| Compound | Symmetry | Theory | Remark | Result |
|---|---|---|---|---|
| chromium thiobromide (CrSBr) | I4_1md | r²SCAN+rVV10 | - | magnetic moment 3.0 μB/formula unit |
| UNa2K2S4 | C2/m | r²SCAN+rVV10 | - | total magnetic moment 0.00 μB/formula unit |
| MnCoCl2Br2 | C2/m | rVV10 | not the ground state | net magnetic moment 7.94 μB per formula unit |
| Ti2Y2Si2C | I4/mmm | r²SCAN | - | magnetic moment 1.86 μB/formula unit |
| CrHf2N3 | P-3m1 | PBE | another spin order may be lower | total spin moment per formula unit 2.45 μB |
| dilithium cyanamide (Li2CN2) | I4/mmm | r²SCAN+rVV10 | - | magnetic moment per formula unit 0.00 μB |
| SnMn3PbO9 | Cc | PBE+U | another spin order may be lower | total magnetic moment 7.0 μB/formula unit |
| CuLaGeO | P4/nmm | r²SCAN | - | net moment per formula unit 0.00 μB |
| SnAlO2 | P2_1/c | r²SCAN+rVV10 | - | total magnetic moment 0.00 μB per formula unit |
| VCo3 | Fm-3m | r²SCAN | - | net moment 5.13 μB/formula unit |
| ScCuS2 | I-42d | HSEsol | - | net magnetic moment 0.00 μB per formula unit |
| Ag2Sb2MnS6 | C2/m | LDA+SOC | other calculations of this phase find no net moment | magnetic moment per formula unit 3.81 μB |
| W4CaO12 | Im-3m | r²SCAN | - | total magnetic moment per formula unit 0.00 μ_B |
| CoCa2TeO6 | P2_1/c | WC | other calculations of this phase find no net moment | net moment 3.0 μB/formula unit |
| Ag2Ti2ScIn | I4mm | HSE06 | another spin order may be lower | magnetic moment 3.18 μB/formula unit |
| YNiSn | Pnma | r²SCAN | - | total magnetization 0.00 μB per formula unit |